With r²SCAN+SOC, we obtain for tetragonal Co₂RuZnC (P4/mmm) an orbital magnetic moment of carbon with spins along c of -0.002 Bohr magnetons, an orbital contribution to the Co magnetic moment with spins oriented along the a axis of 0.057 Bohr magnetons and an orbital contribution to the C magnetic moment with spins oriented along the a axis of 0.000 Bohr magnetons. With r²SCAN+SOC, we obtain for orthorhombic Mo₂NiPd₆ (Fmmm) an orbital magnetic moment of nickel with spins along c of 0.050 Bohr magnetons and a Ni orbital moment for magnetization along the b axis of 0.051 Bohr magnetons. With r²SCAN+SOC, we obtain for orthorhombic ScFeRh₂Sb₂ (Pmn2₁) an orbital contribution to the Fe magnetic moment with spins oriented along the a axis of 0.074 Bohr magnetons. Calculations on Cr2Co21B6 (Fm-3m) with r²SCAN+SOC yield an orbital contribution to the Cr magnetic moment with spins oriented along the a axis of 0.002 Bohr magnetons.